Calculated properties

LiAgF4 (C2/m, no. 12) by DFT-r2SCAN => electron effective mass m* 1.20 m_0
HoBi2O4Br (P4/mmm, no. 123), evaluated at temperature T = 300 K by DFT-r2SCAN => median velocity of phonons carrying heat along the best-conducting direction 1.9 km s⁻¹, median phonon scattering time for heat-carrying modes in the direction of best heat conduction 17 ps
Gd2C2Cl (C2/c) by DFT-r2SCAN => magnetic moment per atom 0.00 Bohr magnetons per atom
BaGaSb (P3m1, no. 156) by r2SCAN+rVV10 shifted to the HSE06 gap => refractive index for 589 nm light polarised normal to the c axis 4.29, index of refraction along c at a wavelength of 589 nm 3.67
C26H20N2O4Te4 (C2/c, no. 15) by DD-PBE0 => calculated Eg^dir 1.797 eV
W3Ta (Pmm2, no. 25) by DFT-HSE06 => lowest optical phonon frequency at Γ (imaginary shown as negative) 101.8 1/cm
Cu(NO3)2 (P21/c) by r2SCAN+rVV10 => interlayer sliding barrier 4.62 meV/Å², sliding barrier ΔE_slide (larger value if there are two inequivalent gaps) 4.62 meV/Å²
Y2Bi (P4/nmm, no. 129) by r2SCAN+rVV10 => ρλ product along the least favorable axis 82.1 ×10⁻¹⁶ Ω m², current spin polarisation P 13 %
Fm-3m BaSe(100) on P-421m AgYTe2(100) by r2SCAN+rVV10 => work per unit area to separate the interface into two free surfaces 0.23 J m-2, shortest interatomic distance across the interface 3.53 Å, interfacial dipole -0.26 eV
Ti5WSn2 (I4/mmm) by DFT-r2SCAN => ρλ product along the least favorable axis 16.8 ×10⁻¹⁶ Ω m², current spin polarisation P 13 %
CsLiGa2H8 (R-3) by DFT-r2SCAN => electron effective mass m* 0.61 m_0
amorphous Ca40Zr40Cu20 by DFT-r2SCAN (remark: a learned potential made the glass; the alloy has partly unmixed; this method failed its lab check) => total thermal conductivity λ at T = 600 K 8.97 W/m-K
Pb4ZrTi3O12 (I4mm, no. 107), substitutional N on the O site, Wyckoff position 8d at (0.25, 0, 0.82) by DD-RSH-CAM (remark: further charges may be stable) => transition level ε(+/−) measured from the VBM 1.14 eV, transition level ε(+/−) measured down from the CBM 2.76 eV
Ti4SbN2S (P-6m2, no. 187) by MACE-MPA-0 (machine-learned potential) => cell volume per atom 13.3 Å³ per atom
Cs2SnSe3 (C2/m, no. 12) by r2SCAN+rVV10 => root-mean-square displacement of cesium atoms along a at 298 K 0.208 Å, RMS atomic displacement (Cs, b axis, 298 K) 0.202 Å, root-mean-square displacement of cesium along the c axis at 298 K 0.187 Å, root-mean-square displacement of tin atoms along a at 298 K 0.163 Å, RMS atomic displacement (Sn, b axis, 298 K) 0.156 Å, root-mean-square displacement of tin along the c axis at 298 K 0.144 Å
Zr4Ru2In5 (P2/m, no. 10) by DFT-r2SCAN => zz component of the Ru electric-field-gradient tensor in its principal axis system 8.86 ×10²¹ V/m², ηQ(Ru) 0.26, Ru NQCC (absolute value) 98.6 MHz, highest pure quadrupole resonance frequency of ruthenium 29.2 MHz
Er10Ru10C19 (Cm, no. 8) by DFT-r2SCAN => L* value 71, a* value 0.00, yellowness (b*) -1, chroma in the CIE L*a*b* colour space 1
Sr2(CN2)Cl2 (C2/m, no. 12), H interstitial, optimal growth conditions for forming the defect by r2SCAN with HSE06 band edges => defect formation energy E^f for a mid-gap Fermi level 1.88 eV
Ca4Sc2Ga4O13 (I-42m, no. 121) by SevenNet-l3i5 (machine-learned potential) => polycrystalline transverse sound velocity 2.714 km s⁻¹, θD^el 354.1 K
(331)-oriented BaPbTiNbO6 surface (F-43m, no. 216) by DFT-r2SCAN => specific surface energy 1.09 J m-2
BaPdZn3 (Cmcm) by DFT-r2SCAN => width of the photon-energy range with hyperbolic dispersion 0.00 eV, mean imaginary part of the interband dielectric function from 800 to 2500 nm 40
LaCoGa5 (P4/mmm, no. 123) by DFT (LDA) (remark: doubtful: it includes the strain energy of another functional's geometry) => E_f -0.45 eV atom⁻¹
Sc4MgSb5 (Immm, no. 71) by r2SCAN+rVV10 => Re(ε) at 633 nm 8.0, imaginary part of the dielectric function at 633 nm 15
SrAg3In (Cm, no. 8) by DFT-r2SCAN => Re(ε) at 633 nm -15, imaginary part of the dielectric function at 633 nm 14